First-principles data

Calculations on cubic cadmium selenide (space group F-43m) with Stillinger-Weber (force field) yield a unit-cell volume (8 atoms) of 221.4 Å³.
Calculations on NbRuRhAl (space group P4mm) with PBEsol yield a cell volume V of 57.37 Å³, a number of formula units Z of 1 and a volume per atom of 14.34 Å³.
Calculations on AgCd2AlS4 (space group I-42m) with r²SCAN yield a unit cell volume (Z = 2) of 372.2 Å³.
Calculations on Nb2Pt (space group Cmmm) with r²SCAN yield a cell volume V (30 atoms) of 511.2 Å³.
With r²SCAN, we obtain for FeCoP2 (space group P21/m) a cell volume V of 89.44 Å³, a number of formula units Z of 2 and a volume per atom of 11.18 Å³.
With r²SCAN, we obtain for LaVAs2 (space group P4/nmm) a cell volume V of 172.5 Å³ and a number of formula units Z of 2.
With PBE, we obtain for Y4Co4CuP8 (space group Amm2) a cell volume (34 atoms) of 539.9 Å³.
Calculations on TaWSi4 (space group P4/mmm) with r2SCANh yield a unit cell volume of 83.04 Å³ and a number of atoms in the cell of 6.
With r2SCAN+rVV10, we obtain for Pb6GeO8 (space group F-43m) a unit cell volume of 1229 Å³ and a number of atoms in the cell of 60.
With r²SCAN, we obtain for Sr2BN2F (space group Pnma) a unit-cell volume (24 atoms) of 397.9 Å³.
Calculations on rock-salt calcium sulfide (space group Fm-3m) with HSE06 yield a volume of the unit cell of 184.8 Å³ and a number of formula units Z of 4.
With r²SCAN, we obtain for CuSiAsS (space group R3m) a conventional cell volume (hexagonal axes, 12 atoms) of 228.2 Å³.
With r2SCAN+D4, we obtain for Ag2TeBr6 (space group R-3) a conventional cell volume (hexagonal axes) of 799.7 Å³ and a number of atoms in the cell of 27.
Calculations on CaCu5-type LaCu5 with PET-OMat-S (machine-learned potential) yield a unit cell volume of 95.25 Å³ and a number of formula units Z of 1.
With r2SCAN+U, we obtain for ZnNiP2O7 (space group P-1) a unit cell volume (22 atoms) of 238.9 Å³.
Calculations on Tl2SrZrSe4 (space group P2/m) with r2SCAN+rVV10 yield a unit cell volume of 228.9 Å³, a number of atoms in the cell of 8 and a volume per atom of 28.61 Å³.
With LDA, we obtain for rock-salt vanadium carbide (space group Fm-3m) a volume of the unit cell (Z = 4) of 68.33 Å³ and a volume per atom of 8.541 Å³.
With HSE06, we obtain for Hg4SnTe4Se (space group Cm) a unit-cell volume (20 atoms) of 707.8 Å³.
Calculations on PrMn2Si2B (space group P4/mmm) with r²SCAN yield a volume of the unit cell of 91.86 Å³ and a number of atoms in the cell of 6.
With r²SCAN, we obtain for Mn4Fe2PtNi3 (space group P4mm) (remark: doubtful: it relaxed to a cell whose proportions differ from the given one's by over 8%) a cell volume V of 129.5 Å³ and a number of atoms in the cell of 10.
Calculations on Ga5P4As (space group R3m) with PBEsol yield a unit-cell volume (hexagonal axes, 30 atoms) of 631.5 Å³ and a volume per atom of 21.05 Å³.
With r2SCAN+rVV10, we obtain for Cu2Ga2Se3S (space group C2) a unit-cell volume of 331.0 Å³ and a number of formula units Z of 2.
With r²SCAN, we obtain for Al3InAs4 (space group P-43m) a unit cell volume of 193.1 Å³ and a number of formula units Z of 1.
Calculations on FeB-type hafnium monosilicide with MACE-MPA-0 (machine-learned potential) yield a unit-cell volume of 136.2 Å³, a number of formula units Z of 4 and a volume per atom of 17.02 Å³.
With r2SCAN+SOC, we obtain for Zr2S (space group P6_3/mmc) a volume of the conventional unit cell (6 atoms) of 122.6 Å³.
With PBE, we obtain for ordered Sn1.5Ge1.5N4 (space group R3) a unit cell volume (hexagonal axes, 42 atoms) of 567.5 Å³.
Calculations on In3PAs2 (space group P3m1) with SevenNet-0 (machine-learned potential) yield a volume of the conventional unit cell of 170.5 Å³, a number of formula units Z of 1 and a volume per atom of 28.42 Å³.
Calculations on CrMnAs2 (space group P-3m1) with PBE yield a volume of the unit cell of 64.00 Å³ and a number of formula units Z of 1.
With MACE-MPA-0 (machine-learned potential), we obtain for Na2ScO6Cl (space group R-3) a volume of the conventional unit cell (hexagonal axes) of 331.7 Å³ and a number of formula units Z of 3.
Calculations on BaSr3Nb2Mo2O12 (space group P-4) with r2SCAN+U yield a volume of the conventional unit cell (20 atoms) of 267.0 Å³ and a volume per atom of 13.35 Å³.
With r2SCAN+rVV10, we obtain for black P (space group Cmce) a unit-cell volume of 157.8 Å³ and a number of atoms in the cell of 8.
With r²SCAN, we obtain for Sc5Se5S2 (space group C2/m) a volume of the conventional unit cell (Z = 2) of 511.9 Å³.